Simulation summary

compound & symmetry & theory & mass density [g/cc] & E$_{hull}$ (compound itself excluded from the hull) [meV per atom] & cohesive energy per atom [eV per atom] \\
\hline
LiGaTeS & Pna21 & r2SCAN & 3.99 & 32 & 3.35 \\